First-principles data

KAgCeCl₆ in P-31c by r²SCAN+rVV10 => distance to the next valence band 0.00 eV
Ta₆MnAl in Pm-3 by r²SCAN => reflectance (450 nm) 58 %, reflectance (550 nm) 64 %, reflectance (633 nm) 65 %, reflectance (650 nm) 65 %
YMg₃Pt₄Sb₄ in P-43m by GGA-PBEsol => elastic Debye temperature 246.4 K
ZrTa8Ni18 in I4/mmm by r²SCAN => root-mean-square Fermi velocity 4.28 10⁵ m/s, plasma frequency along a 3.87 eV, plasma frequency along b 3.87 eV, plasma frequency along c 3.53 eV
D03 triiron aluminide by r²SCAN => highest mode slope 3.3 cm-1/GPa, highest mode Gruneisen parameter 1.40, least Gruneisen parameter of modes from 50 cm-1 1.4, bulk modulus 150 GPa [experiment: bulk modulus = 136 GPa (298 K, isothermal)]
praseodymium stannate pyrochlore (211) by band alignment in G0W0 (on r²SCAN's bands) (remark: a learned potential puts a cut that couldn't be used 0.40 J/m² lower; 4f levels left out) => surface ionisation energy by G0W0 7.53 eV, surface electron affinity by G0W0 at the most stable face 2.55 eV
Ir3S8 in R-3 by r²SCAN => states at the Fermi level per eV per atom of its element (Ir 5d) 0.056, states at the Fermi level per eV per atom of its element (S 3p) 0.043
Cs₃K(SeO₃)₂ in P-3m1 by HSE => theoretical band gap 5.53 eV
YCo₂BC in Cmcm by HSE => theoretical band gap 0.00 eV
SnV₃O₈ in Cm by r²SCAN+U and HSE06 (remark: signs depend on the cell's orientation) => piezoelectric strain coefficient (d31) -0.4 pC/N, piezoelectric strain coefficient (d32) -1.6 pC/N, piezoelectric strain coefficient (d33) -2.0 pC/N, piezoelectric strain coefficient (d35) 0.5 pC/N
cubic SrS(100) with a fcc Cu(110) overlayer, fit 2 by r²SCAN+rVV10 (remark: this method failed a lab check: work of separation) => work of separation 0.975 J/m²
C₆H₁₇GeN₃S₃ in P-1 by r²SCAN+rVV10 => volume 9.6 Å³ per atom
RbDyS₂ in R-3m, Dy-on-Rb antisite, in the growth that favours it most by r²SCAN+rVV10 with HSE06 band edges (remark: further charges may be stable) => formation energy with Fermi level in mid gap -0.21 eV
CaCu₅Ga₂ in Immm by r²SCAN => plasma frequency 5.93 eV, rms Fermi velocity 7.21 ×10⁵ m/s, resistivity times mean free path 10.8 ×10⁻¹⁶ Ω m², lowest plasma frequency 5.21 eV, highest plasma frequency 6.60 eV, resistivity times mean free path along best axis 9.26 ×10⁻¹⁶ Ω m²
Na₂CaCdSb₂ in Pmc2₁ by r²SCAN+rVV10 => volume 27.5 Å³ per atom
PdSnTe₄ in P2/m by r²SCAN+rVV10 => formation energy -0.25 eV per atom
Zr6CN5 in C2/m by r²SCAN => plasma frequency 6.17 eV, rms Fermi velocity 8.01 ×10⁵ m/s, resistivity times mean free path 10.9 ×10⁻¹⁶ Ω m², lowest plasma frequency 5.62 eV, highest plasma frequency 6.60 eV, resistivity times mean free path along best axis 9.73 ×10⁻¹⁶ Ω m²
MgLa2Zn3In4 in C222, Ge substituting for In (site 2 of 3), 1 in 12 by GGA-PBEsol => substitution energy 0.11 eV
Rb₃Ce₂PuSe₆ in C2/m by r²SCAN+rVV10 => electrons per atom (filled shells, Pu 5f) 5.3, band centre from the valence band top (filled shells, Pu 5f) -1.13 eV, electrons per atom (filled shells, Se 4p) 4.8, band centre from the valence band top (filled shells, Se 4p) -2.68 eV
CaRhAl in Pnma by r²SCAN => wavelength (dip in reflectance) 700 nm, reflectance (dip in reflectance) 56 %
indium antimonate (InSbO₄) in P2₁/c by r²SCAN => elastic constant (C11) 272 GPa, elastic constant (C12) 149 GPa, elastic constant (C13) 141 GPa, elastic constant (C22) 239 GPa, elastic constant (C23) 152 GPa, elastic constant (C33) 357 GPa
Zr₄SbAsP₂ in P-6m2 by r²SCAN => states at the Fermi level 0.25 per eV per atom
2H-WS2 in P63/mmc, Re on W's site by r²SCAN (remark: the donor level of Re_W is probably too deep) => transition level above valence band (+1/0) 0.87 eV, transition level above valence band (0/-1) 1.18 eV
Sr₃MgPdO₆ in R-3c, at 600 K by r²SCAN => median free path (heat carriers) 13 nm, median speed (heat carriers) 3.3 km/s, median lifetime (heat carriers) 3.1 ps